First-principles data

1. Rb2SrNpTe4 (space group P2/m): r²SCAN+rVV10 energy offset ΔE to the next same-spin valence band 0.13 eV
2. Cd3MnTe4 (space group Pmm2): r²SCAN+rVV10 energy offset ΔE to the next same-spin valence band 0.00 eV
3. CuNiGe2O6 (space group C2/c): r²SCAN+U energy offset ΔE to the next same-spin valence band 0.00 eV
4. (NH4)2TcCl6 (space group Fm-3m): r²SCAN+rVV10 energy offset ΔE to the next same-spin valence band 0.16 eV
5. SmMnSbO (space group P4/nmm): DFT (r2SCAN) energy offset ΔE to the next same-spin valence band 0.00 eV
6. Eu4OCl6 (space group P63mc): r²SCAN+rVV10 energy offset ΔE to the next same-spin valence band 0.00 eV
7. Nb3IBr7 (space group P3m1): r²SCAN+rVV10 energy offset ΔE to the next same-spin valence band 0.67 eV
8. Cs3RbNp2Se6 (space group C2/m): r²SCAN+rVV10 energy offset ΔE to the next same-spin valence band 0.04 eV
9. CoIn2GeO6 (space group R3): r²SCAN+U energy offset ΔE to the next same-spin valence band 0.08 eV
10. CaMnMo2O8 (space group I-4m2): r²SCAN+U energy offset ΔE to the next same-spin valence band 0.31 eV
11. PbMoP2O8 (space group C2/c): r²SCAN+U energy offset ΔE to the next same-spin valence band 0.00 eV
12. FeHf2F11 (space group Ibam): r²SCAN+U energy offset ΔE to the next same-spin valence band 0.00 eV